Computed values

[r2SCAN+U] TiTaVO6 (P42nm): phonon entropy at 50 K = 9.9 J/(mol K), phonon entropy at 100 K = 36.0 J/(mol K), phonon entropy at 200 K = 102.6 J/(mol K), phonon entropy at 298 K = 162.9 J/(mol K), phonon entropy at 600 K = 296.1 J/(mol K), phonon entropy at 1000 K = 405.0 J/(mol K)